First-principles data

tetragonal Ti2Nd2O5S2 (#139)
functional: r²SCAN+SOC
remark: The undoped crystal's own electrons and holes change the coefficient by 10 μV/K or more up to 10¹⁸ per cm³ at 900 K, and the second set's often at heavier doping and lower temperature too. Those values hang on the gap, and on giving electrons and holes the same relaxation time. r2SCAN usually makes a gap too narrow. In the DFT code and without spin-orbit coupling, HSE06 gives these bands a gap of 2.02 eV
Sa (undoped, 600 K): 8 uV/K
Sa (undoped, 900 K): -70 uV/K
thermoelectric power of the undoped crystal parallel to the c axis at 600 K: 1334 uV/K
thermoelectric power of the undoped crystal parallel to the c axis at 900 K: 919 uV/K

monoclinic KC3O4N3 (#12)
functional: r²SCAN+SOC
remark: The undoped crystal's own electrons and holes change the coefficient by 10 μV/K or more up to 10¹⁸ per cm³ at 900 K, and the second set's often at heavier doping and lower temperature too. Those values hang on the gap, and on giving electrons and holes the same relaxation time. r2SCAN usually makes a gap too narrow. HSE06 gives these bands a gap of 1.61 eV
Seebeck coefficient S of the undoped material in its most conductive direction at 600 K: -183 uV/K
Seebeck coefficient S of the undoped material in its most conductive direction at 900 K: -126 uV/K
zero-doping Seebeck coefficient at 600 K in the second most conductive principal direction: 683 uV/K
zero-doping Seebeck coefficient at 900 K in the second most conductive principal direction: 540 uV/K
intrinsic S at T = 600 K along the principal axis with the smallest σ: 115 uV/K
intrinsic S at T = 900 K along the principal axis with the smallest σ: 64 uV/K

tetragonal SnMg2SiAs4 (#82)
functional: r²SCAN+SOC
intrinsic thermopower at 900 K: -307 uV/K

monoclinic HgGeSe (#12)
functional: HSE06+SOC
intrinsic S at T = 300 K along the principal axis with the smallest σ: -40 uV/K
intrinsic S at T = 600 K along the principal axis with the smallest σ: -56 uV/K
intrinsic S at T = 900 K along the principal axis with the smallest σ: -64 uV/K

tetragonal Sr4SbPO (#107)
functional: r²SCAN+SOC
Sa (undoped, 900 K): -275 uV/K
thermoelectric power of the undoped crystal parallel to the c axis at 900 K: -777 uV/K

β-Ag2Te
functional: r²SCAN+SOC
remark: The undoped crystal's own electrons and holes change the coefficient by 10 μV/K or more up to 10²⁰ per cm³ at 300 K, up to 10²⁰ at 600 K and up to 10²⁰ at 900 K, and the second set's often at heavier doping and lower temperature too. Those values hang on the overlap, and on giving electrons and holes the same relaxation time. r2SCAN can close a real gap. HSE06 gives these bands a gap of 0.03 eV
intrinsic thermopower at 300 K: 2 uV/K
intrinsic thermopower at 600 K: 4 uV/K
intrinsic thermopower at 900 K: 0 uV/K

rhombohedral Sn4Li5Na (#160)
functional: HSE06+SOC
Sa (undoped, 300 K): -10 uV/K
Sa (undoped, 600 K): -21 uV/K
Sa (undoped, 900 K): -29 uV/K

orthorhombic Cd3MgTe4 (#38)
functional: HSE06+SOC
Sa (undoped, 900 K): -574 uV/K
Seebeck tensor component Sbb at 900 K without doping: -614 uV/K
thermoelectric power of the undoped crystal parallel to the c axis at 900 K: -591 uV/K

orthorhombic WTe2 (#31)
functional: r²SCAN+SOC
remark: The undoped crystal's own electrons and holes change the coefficient by 10 μV/K or more up to 10²⁰ per cm³ at 300 K, up to 10²¹ at 600 K and up to 10²¹ at 900 K, and the second set's often at heavier doping and lower temperature too. Those values, of which some even have their sign reversed, hang on the overlap, and on giving electrons and holes the same relaxation time. r2SCAN can close a real gap. HSE06 gives these bands no gap
Sa (undoped, 300 K): -29 uV/K
Sa (undoped, 600 K): -64 uV/K
Sa (undoped, 900 K): -72 uV/K
Seebeck tensor component Sbb at 300 K without doping: -5 uV/K
Seebeck tensor component Sbb at 600 K without doping: 3 uV/K
Seebeck tensor component Sbb at 900 K without doping: 23 uV/K

monoclinic Mg2Ba3Sb4 (#12)
functional: r²SCAN+SOC
remark: The undoped crystal's own electrons and holes change the coefficient by 10 μV/K or more up to 10²⁰ per cm³ at 300 K, up to 10²⁰ at 600 K and up to 10²⁰ at 900 K, and the second set's often at heavier doping and lower temperature too. Those values, of which some even have their sign reversed, hang on the overlap, and on giving electrons and holes the same relaxation time. r2SCAN can close a real gap. HSE06 gives these bands no gap
intrinsic S at T = 300 K along the principal axis with the smallest σ: 51 uV/K
intrinsic S at T = 600 K along the principal axis with the smallest σ: 89 uV/K
intrinsic S at T = 900 K along the principal axis with the smallest σ: 147 uV/K

InTeS (P21/c)
functional: r²SCAN+SOC
remark: The undoped crystal's own electrons and holes change the coefficient by 10 μV/K or more up to 10¹⁹ per cm³ at 300 K, up to 10²⁰ at 600 K and up to 10²⁰ at 900 K, and the second set's often at heavier doping and lower temperature too. Those values hang on the gap, and on giving electrons and holes the same relaxation time. r2SCAN usually makes a gap too narrow. HSE06 gives these bands a gap of 0.46 eV
Seebeck coefficient S of the undoped material in its most conductive direction at 300 K: 346 uV/K
Seebeck coefficient S of the undoped material in its most conductive direction at 600 K: 264 uV/K
Seebeck coefficient S of the undoped material in its most conductive direction at 900 K: 220 uV/K
zero-doping Seebeck coefficient at 300 K in the second most conductive principal direction: -102 uV/K
zero-doping Seebeck coefficient at 600 K in the second most conductive principal direction: -49 uV/K
zero-doping Seebeck coefficient at 900 K in the second most conductive principal direction: -41 uV/K

AgIO4 (I41/a)
functional: HSE06+SOC
intrinsic thermopower at 900 K: -827 uV/K